DFT results

We ran SOGGA on TlLi3 [Fm-3m] (at 4.5 GPa) and found that its density of states within about 0.2 eV of the Fermi energy is 0.345 states/eV per atom and its average vF is 9.222 10⁵ m/s.

We ran DFT (PBEsol) on BaYGe2 [Cmcm] and found that its density of states within about 0.2 eV of the Fermi energy is 0.743 states/eV per atom.

We ran vdW-DF3-opt2 on CsTl4H5 [R-3m] and found that its density of states within about 0.2 eV of the Fermi energy is 0.159 states/eV per atom.

When Mn2CoMg [F-43m] is calculated with DFT (PBEsol) (remark: not the ground state), the density of states within about 0.2 eV of the Fermi energy is 0.748 states/eV per atom, the average vF is 1.556 10⁵ m/s, the spin polarization near the Fermi level is 17.38 % and the maximum site-projected spin moment is 3.269 Bohr magnetons.

We ran r2SCAN-L on TeSe [P63/mmc] and found that its density of states within about 0.2 eV of the Fermi energy is 0.616 states/eV per atom, its average vF is 6.204 10⁵ m/s and its energy difference ΔE with respect to the P1 phase is 272.7 meV per atom.

When a (0 0 1) slab of GaCo8 [I4/mmm] (film 7.0 angstroms in thickness) is calculated with DFT (r2SCAN), the density of states within about 0.2 eV of the Fermi energy is 0.704 states/eV per atom, the spin polarization near the Fermi level is -49.77 % and the maximum site-projected spin moment is 1.971 Bohr magnetons.

When LaAu4Ag [F-43m] is calculated with OFR2, the density of states within about 0.2 eV of the Fermi energy is 0.534 states/eV per atom.

We ran DFT (PBEsol) on Nb6TiHf [Cmmm] and found that its density of states within about 0.2 eV of the Fermi energy is 1.623 states/eV per atom.

When SrRh2O6 [P-31m] is calculated with DFT (r2SCAN) (remark: doubtful: the average over energy may be far from the value at the Fermi level itself, and can even change the other way), the density of states within about 0.2 eV of the Fermi energy is 0.486 states/eV per atom.

We ran DFT (r2SCAN) on SnTi2 [P63/mmc] (remark: doubtful) and found that its density of states within about 0.2 eV of the Fermi energy is 0.438 states/eV per atom.

We ran BEEF-vdW on Pt8MoCr [P4/m] (remark: doubtful: the cell isn't fully relaxed) and found that its density of states within about 0.2 eV of the Fermi energy is 1.133 states/eV per atom, its spin polarization near the Fermi level is 6.71 % and its maximum site-projected spin moment is 2.465 Bohr magnetons.

When NbHf2Si2Ge [Cmmm] (same cell size and shape as Hf2VSi2Ge) is calculated with HLE17 (remark: doubtful), the density of states within about 0.2 eV of the Fermi energy is 0.487 states/eV per atom.

We ran DFT (LDA) on Re3S2Se2Te2 [P3m1] and found that its density of states within about 0.2 eV of the Fermi energy is 0.877 states/eV per atom.

When AlB4NP4 [R3m] (at 20 GPa) is calculated with DFT (LDA), the density of states within about 0.2 eV of the Fermi energy is 0.257 states/eV per atom.

When In4PdNi3 [Im-3m] is calculated with HSE12 (remark: doubtful), the density of states within about 0.2 eV of the Fermi energy is 0.310 states/eV per atom.

We ran hybrid DFT (HSE06) on Ti3NbFe2 [P4/mmm] and found that its density of states within about 0.2 eV of the Fermi energy is 0.364 states/eV per atom.